Ca2SnTe3 in P-3m1
functional: PET-OMAD-S (machine-learned potential)
unit-cell volume: 188.7 Å³
number of formula units Z: 1
volume per atom: 31.45 Å³

Pd5TlSb in P4/mmm
functional: r²SCAN
unit-cell volume: 123.4 Å³
number of formula units Z: 1

SrFe2As2 in I4/mmm
functional: SevenNet-0 (machine-learned potential)
unit-cell volume: 184.1 Å³
number of formula units Z: 2

Sc2Mo3Ge4 in Pnma
functional: r²SCAN
unit-cell volume: 592.9 Å³
number of formula units Z: 4
volume per atom: 16.47 Å³

ordered Ga0.75Al0.25N in Cm
functional: PBE+D3(BJ)
unit-cell volume: 181.6 Å³
number of atoms in the cell: 16
volume per atom: 11.35 Å³

Cs3H(SH)2 in C2/m
functional: r²SCAN+rVV10
unit-cell volume (32 atoms): 848.0 Å³
volume per atom: 26.50 Å³

MnZrO3 in R3c
functional: MACE-MPA-0 (machine-learned potential)
unit-cell volume (hexagonal axes): 391.7 Å³
number of atoms in the cell: 30

U2NiAgSn2 in P-6m2
functional: GGA-PBEsol
unit-cell volume: 118.6 Å³
number of formula units Z: 1
volume per atom: 19.77 Å³